{"compound": "Al2CS", "space_group": "I-42d", "system": "Er on Al's site", "method": "HSE06 hybrid DFT", "remark": "4f levels left out", "transition level above valence band (+1/0) [eV]": 0.66, "transition level below conduction band (+1/0) [eV]": 1.86}
{"compound": "leningradite PbCu3V2O8Cl2", "system": "temperature: 300 K", "method": "r2SCAN meta-GGA", "frequency below which heat is carried (50%) [cm-1]": 60, "frequency below which heat is carried (90%) [cm-1]": 292}
{"compound": "Ni15SnGe4", "space_group": "P4/mmm, tetragonal", "method": "r2SCAN meta-GGA", "mean Bader basin volume (Ni) [Å³]": 10.8, "mean Bader basin volume (Sn) [Å³]": 14.3, "mean Bader basin volume (Ge) [Å³]": 12.4}
{"compound": "BaPdGa6", "space_group": "P4/mmm, tetragonal", "system": "+1% equibiaxial strain in (001)", "method": "MS2", "remark": "doubtful", "density of states within about 0.2 eV of the Fermi level [states/eV per atom]": 0.365}
{"compound": "Ca2Ga2O5", "space_group": "Fmmm, orthorhombic", "method": "DFT (PBEsol)", "volume [Å³ per atom]": 12.1}
{"compound": "Hf4GeC2Bi", "space_group": "P-6m2, hexagonal", "method": "r2SCAN meta-GGA", "colour CIELAB (L*)": 78, "colour CIELAB (a*)": -2, "colour CIELAB (b*)": 2, "colour CIELAB (C*)": 3}
{"compound": "Mn4GaAl", "space_group": "P-1, triclinic", "method": "r2SCAN meta-GGA", "elastic constant (C44) [GPa]": 68.7, "elastic constant (C55) [GPa]": 33.7, "elastic constant (C66) [GPa]": 91.5, "elastic constant (C14) [GPa]": 6.2, "elastic constant (C15) [GPa]": -25.0, "elastic constant (C16) [GPa]": -2.1}
{"compound": "LaPd3Au2", "space_group": "P6/mmm, hexagonal", "method": "HSE06 hybrid DFT", "calculated band gap [eV]": 0.00}
{"compound": "TiNb2O7", "space_group": "Cm", "system": "O vacancy, site 2a at 0.54 0 0.55", "method": "HSE06 hybrid DFT", "remark": "further charges may be stable; By its imaginary polar vibration the perfect crystal would distort at 0 K, and these numbers are for the undistorted form", "transition level above valence band (+2/+1) [eV]": 3.54, "transition level below conduction band (+2/+1) [eV]": 0.00}
{"compound": "trirutile Li2GeF6", "method": "r²SCAN0, of the electrons alone, at long wavelengths", "birefringence": 0.011, "refractive index": 1.406}
{"compound": "ML WS2 supported on TiC (100)", "method": "r²SCAN+rVV10", "unrelaxed work of separation [J/m²]": 0.422, "spacing [Å]": 3.20, "work function of the contact [eV]": 4.66, "change of vacuum level on adding the sheet [eV]": -0.0444}
{"compound": "CsNbF6", "space_group": "R-3, rhombohedral", "system": "n-type conduction", "method": "HSE06 with spin–orbit coupling", "remark": "The electrons are so heavy that they may hop rather than move in bands, which the calculation assumes", "highest power factor over relaxation time (300 K) [×10¹⁰ W/(m K² s)]": 3.5, "highest power factor over relaxation time (600 K) [×10¹⁰ W/(m K² s)]": 2.0, "highest power factor over relaxation time (900 K) [×10¹⁰ W/(m K² s)]": 1.4}
{"compound": "cubic ZrO2 (110)/rhombohedral RhF3 (10-14) stack", "method": "r²SCAN+rVV10", "work of separation [J/m²]": 3.17, "shortest distance across [Å]": 2.02, "interface dipole [eV]": -2.83}
{"compound": "Dy3Si2O6Cl5", "space_group": "C2/m, monoclinic", "method": "r2SCAN meta-GGA", "elastic constant (C46) [GPa]": 1.3}
{"compound": "Sc8IrAl2", "space_group": "Immm, orthorhombic", "method": "r2SCAN meta-GGA", "states at Fermi level with spin-orbit coupling [per eV per atom]": 0.79, "cohesive energy with spin-orbit coupling [eV/atom]": 4.56}
{"compound": "RhIr2Te6", "space_group": "C2/m, monoclinic", "method": "r2SCAN meta-GGA", "volume [Å³ per atom]": 24.2}
{"compound": "ZnMnSn2O6", "space_group": "R3, rhombohedral", "method": "r²SCAN+U", "quadrupole coupling size (Mn) [MHz]": 23.2, "highest NQR line (Mn) [MHz]": 6.97}
{"compound": "BaMgAg2P2O8", "space_group": "P-3, trigonal", "method": "mBJ", "remark": "doubtful", "hole mass (harmonic mean over directions) [m_e]": 2.157}
{"compound": "MgHg2ZnTe4", "space_group": "P-4m2, tetragonal", "system": "under uniaxial strain of +1% in the [001] direction, other dimensions fixed", "method": "OFR2", "calculated smallest direct gap [eV]": 0.454}
{"compound": "Cu4CdZnSn2S8", "space_group": "P-42m, tetragonal", "method": "r²SCAN with spin–orbit coupling", "remark": "The undoped crystal's own electrons and holes change the coefficient by 10 μV/K or more up to 10¹⁹ per cm³ at 600 K and up to 10²⁰ at 900 K, and the second set's often at heavier doping and lower temperature too. Those values, of which some even have their sign reversed, hang on the gap, and on giving electrons and holes the same relaxation time. r2SCAN usually makes a gap too narrow. HSE06 gives these bands a gap of 1.13 eV", "undoped Seebeck coefficient (a, 300 K) [μV/K]": -359, "undoped Seebeck coefficient (a, 600 K) [μV/K]": -162, "undoped Seebeck coefficient (a, 900 K) [μV/K]": -107, "undoped Seebeck coefficient (c, 300 K) [μV/K]": -404, "undoped Seebeck coefficient (c, 600 K) [μV/K]": -195, "undoped Seebeck coefficient (c, 900 K) [μV/K]": -141}
{"compound": "Ag2Al2Te3Se", "space_group": "C2", "system": "electrons", "method": "HSE06 with spin–orbit coupling", "highest power factor over relaxation time (300 K) [×10¹⁰ W/(m K² s)]": 1.6, "highest power factor over relaxation time (600 K) [×10¹⁰ W/(m K² s)]": 4.9, "highest power factor over relaxation time (900 K) [×10¹⁰ W/(m K² s)]": 14}
{"compound": "SrTeO4", "space_group": "Pbcn", "system": "self-trapped electron", "method": "r2SCAN meta-GGA", "trapping energy [eV]": 0.63, "level below conduction band [eV]": 2.26, "distortion energy [eV]": 1.63, "hopping barrier [eV]": 0.42}
{"compound": "CaMnFeP2", "space_group": "I-4m2, tetragonal", "method": "r2SCAN meta-GGA", "absorption of a small sphere in water (400 to 700 nm) [μm²/μm³]": 16, "absorption of a small sphere in water (700 to 1350 nm) [μm²/μm³]": 5.3}
{"compound": "Ba8Cu8O19", "space_group": "P1, triclinic", "method": "HSE06 hybrid DFT", "calculated gap of one spin [eV]": 1.71}
{"compound": "Ge2Sn3S4Se6", "space_group": "P3m1, trigonal", "method": "BEEF-vdW", "formation energy [eV per atom]": -0.25}
{"compound": "La2Rh2Ag", "space_group": "P2/m, monoclinic", "system": "+1.2% equibiaxial strain in (001)", "method": "r2SCAN meta-GGA", "lattice constant a [Å]": 4.074, "lattice constant b [Å]": 3.927, "lattice constant c [Å]": 7.774, "density [g/cm³]": 8.179, "mean distance to the nearest neighbour [Å]": 2.795, "shortest distance from La to its first shell of neighbours [Å]": 2.890}
{"compound": "LaNbO4", "space_group": "P2/c", "system": "at 300 K", "method": "r2SCAN meta-GGA", "lattice thermal conductivity (a) [W/(m K)]": 5.3, "lattice thermal conductivity (b) [W/(m K)]": 4.3, "lattice thermal conductivity (c) [W/(m K)]": 5.3}
{"compound": "Cr3Co3B8", "space_group": "Pmm2", "method": "r2SCAN meta-GGA", "states at the Fermi level [per eV per atom]": 0.38}
{"compound": "SiAs2", "system": "neutral V_Si (site 2 of 2) in a sheet, simulation box of 48 atoms", "method": "DFT-LDA", "ionization energy [eV]": 5.36}
{"compound": "Pt6Cu5Si", "space_group": "Cmmm", "method": "r2SCAN meta-GGA", "bulk modulus [GPa]": 218}
{"compound": "Al0.9375Ga0.0625N/Al0.8125Ga0.1875N heterojunction (substrate: AlN(10−10))", "method": "HSE06 with spin–orbit coupling", "electron barrier from the first layer into the second [eV]": -0.217, "calculated first layer's gap [eV]": 5.46, "calculated second layer's gap [eV]": 5.14}
{"compound": "BaPd(SO4)2", "space_group": "C2/m, monoclinic", "system": "La_Ba", "method": "r²SCAN with HSE06 band edges", "transition level above valence band (+1/0) [eV]": 2.08, "transition level below conduction band (+1/0) [eV]": 1.24}